r2SCAN predicts that CuPd$_{2}$Li$_{3}$H$_{9}$ (R-3m) has a conventional cell volume (hexagonal axes) of 405.9 Å³, a number of atoms in the cell of 45 and a volume per atom of 9.020 Å³.
r2SCAN predicts that pyrite-type GeO$_{2}$ has a conventional cell volume (12 atoms) of 103.4 Å³.
PET-OMAD-S (machine-learned potential) predicts that Sc$_{4}$AsTeSe$_{3}$ (Cm) has a conventional cell volume of 407.0 Å³ and a number of formula units Z of 2.
r2SCAN+U predicts that V$_{16}$RuTi$_{7}$O$_{32}$ (I-42m) has a conventional cell volume of 1241 Å³, a number of atoms in the cell of 112 and a volume per atom of 11.08 Å³.